r2SCAN run on cubic Hg₃OCl₄ (P2₁3, no. 198) finished: gap slope with pressure = -25.7 meV/GPa, calculated gap slope with log volume = 0.56 eV, calculated least direct gap slope with log volume = 0.13 eV, hydrostatic bulk modulus = 21.8 GPa
r2SCAN run on monoclinic LaMgB₅O₁₀ (P2₁/c, no. 14) finished: gap slope with pressure = 54.8 meV/GPa, calculated gap slope with log volume = -8.36 eV, calculated least direct gap slope with log volume = -8.44 eV, hydrostatic bulk modulus = 152 GPa